Simulation summary

Compound; Functional; Remark; Result
non-crystalline Zr0.35Ta0.28Nb0.27Ge0.1O2.27; r²SCAN with HSE06's shift; a learned potential made the glass; "calculated optical band gap (Tauc) 4.513 eV; index of refraction at 633 nm 2.109"
non-crystalline As0.07Sb0.4Se0.53; r²SCAN with HSE06's shift; "a learned potential made the glass; this method failed a lab check: Tauc gap, between like materials"; calculated optical band gap (Tauc) 1.15 eV
amorphous Y45Hf21Si20La14 oxide; r²SCAN with HSE06's shift; a learned potential made the glass; "calculated optical band gap (Tauc) 5.728 eV; index of refraction at 633 nm 1.924"
non-crystalline Al0.54Y0.31Si0.15O1.57; r²SCAN with HSE06's shift; a learned potential made the glass; "calculated optical band gap (Tauc) 5.912 eV; index of refraction at 633 nm 1.754"